Crystal & Symmetry & Functional & Remark & Result \\
\hline
CuZr & R-3m, no. 166 & PET-MAD-S 1.6 (machine-learned potential) & doubtful: it relaxed to a cell whose proportions differ from the given one's by over 8% & cell volume V (hexagonal axes) 107.9 Å³; number of formula units Z 3 \\
HfNW$_{2}$ & P4/nmm, no. 129 & MACE-MPA-0 (machine-learned potential) & - & cell volume V (8 atoms) 111.4 Å³; volume per atom 13.93 Å³ \\
LaO$_{6}$Sm$_{3}$ & Cm, no. 8 & r²SCAN & - & cell volume V (Z = 6) 927.6 Å³ \\
AgCrP$_{2}$S$_{6}$ & P2/c, no. 13 & r2SCAN+rVV10 & - & cell volume V (Z = 2) 405.4 Å³ \\
antiperovskite Ba$_{3}$OSn & - & WC & - & cell volume V (Z = 1) 158.2 Å³ \\
Au$_{2}$CdSe$_{4}$Si & I-42m, no. 121 & PBEsol & - & cell volume V (16 atoms) 396.4 Å³ \\
C$_{14}$H$_{18}$MgO & C2/c, no. 15 & r2SCAN+rVV10 & - & cell volume V (Z = 4) 1138 Å³ \\
AsKSSe & Cc, no. 9 & rev-vdW-DF2 & - & cell volume V 471.8 Å³; number of formula units Z 4 \\
CsNdO2 & P63/mmc & r²SCAN & - & cell volume V (8 atoms) 161.9 Å³ \\
Nb$_{3}$Ru & Pm-3n, no. 223 & AM05 & - & cell volume V (Z = 2) 132.2 Å³ \\
Rh$_{3}$V & Pm-3m, no. 221 & LDA & - & cell volume V (Z = 1) 52.15 Å³ \\
ThCuGa & I41md & r²SCAN & - & cell volume V (Z = 4) 254.2 Å³ \\